| formula | space group | method | result |
|---|---|---|---|
| VW | Pm3̄m, #221 | OFR2 | unit cell volume 28.52 Å³; number of formula units Z 1 |
| TaZr₂Ru₄Ge₂Si₂ | Immm, #71 | HSE06 | unit cell volume (Z = 2) 340.9 Å³ |